First-principles data

| compound | system | functional | remark | formation energy (charge -1) [eV] | formation energy (charge -2) [eV] | formation energy (charge -3) [eV] |
|---|---|---|---|---|---|---|
| amorphous In2O3 | In vacancy, mean over sites, Fermi level at the valence band's top, against tetragonal In | r2SCAN | the same calculation in HSE06 failed its lab check; a learned potential made the glass | 7.09 | 8.32 | 9.10 |